Calculated properties

CrO(SeO4) in P-1 (at 300 K) was studied in r²SCAN, where its median phonon MFP for thermal transport equals 15 nm, its median heat-carrier speed equals 3.2 km s⁻¹ and its median lifetime of heat-carrying phonons equals 4.9 ps.
Within r2SCAN+rVV10, SrCaTe2 (strontium calcium telluride) in R-3m (temp. 600 K) is found to have a median phonon MFP for thermal transport of 15 nm, a median heat-carrier speed of 1.8 km s⁻¹ and a median lifetime of heat-carrying phonons of 7.2 ps.